{"formula": "melt-quenched amorphous Ga₁₆Ge₅₀S₃₄", "xc": "r2SCAN+rVV10", "remark": "a learned potential made the glass; this method failed its lab check; its conductivities tend to be low", "Allen-Feldman thermal conductivity at 300 K [W/(m K)]": 0.319, "thermal diffusivity at 300 K [mm²/s]": 0.190}
{"formula": "amorphous Hf68Al20Zr12 oxynitride with 28% N", "xc": "r2SCAN+rVV10", "remark": "a learned potential made the glass; this method failed its lab check; its conductivities tend to be low", "Allen-Feldman thermal conductivity at 300 K [W/(m K)]": 0.828, "thermal diffusivity at 300 K [mm²/s]": 0.333}
{"formula": "melt-quenched amorphous In₀.₇₄Hf₀.₂₆O₁.₆₃", "xc": "r2SCAN+rVV10", "remark": "a learned potential made the glass; this method failed its lab check; its conductivities tend to be low", "Allen-Feldman thermal conductivity at 300 K [W/(m K)]": 0.807, "thermal diffusivity at 300 K [mm²/s]": 0.322}
{"formula": "melt-quenched amorphous Ga₀.₅₇In₀.₄₃O₁.₅", "xc": "r2SCAN+rVV10", "remark": "a learned potential made the glass; this method failed its lab check; its conductivities tend to be low", "Allen-Feldman thermal conductivity at 300 K [W/(m K)]": 0.826, "thermal diffusivity at 300 K [mm²/s]": 0.324}
{"formula": "melt-quenched amorphous Zr₀.₇Y₀.₂₁Hf₀.₀₉OxNy (N/(N+O) = 0.08)", "xc": "r2SCAN+rVV10", "remark": "a learned potential made the glass; this method failed its lab check; its conductivities tend to be low", "Allen-Feldman thermal conductivity at 300 K [W/(m K)]": 1.00, "thermal diffusivity at 300 K [mm²/s]": 0.405}
{"formula": "melt-quenched amorphous Ti₀.₅₆Zr₀.₄₄O₂", "xc": "r2SCAN+rVV10", "remark": "a learned potential made the glass; this method failed its lab check; its conductivities tend to be low", "Allen-Feldman thermal conductivity at 300 K [W/(m K)]": 1.15, "thermal diffusivity at 300 K [mm²/s]": 0.433}
{"formula": "amorphous Hf56Ti44 oxide", "xc": "r2SCAN+rVV10", "remark": "a learned potential made the glass; this method failed its lab check; its conductivities tend to be low", "Allen-Feldman thermal conductivity at 300 K [W/(m K)]": 0.888, "thermal diffusivity at 300 K [mm²/s]": 0.344}
{"formula": "melt-quenched amorphous In₀.₇₉Zn₀.₂₁O₁.₃₉₅", "xc": "r2SCAN+rVV10", "remark": "a learned potential made the glass; this method failed its lab check; its conductivities tend to be low", "Allen-Feldman thermal conductivity at 300 K [W/(m K)]": 0.829, "thermal diffusivity at 300 K [mm²/s]": 0.324}